{"formula": "1L-InSe covered by P4/nmm LaOF(101)", "xc": "r2SCAN+rVV10", "remark": "an idealized interface; this method failed its lab check", "inverse interface capacitance with relaxed ions [m²/F]": 4.7, "added equivalent oxide thickness with relaxed ions [Å]": 1.6}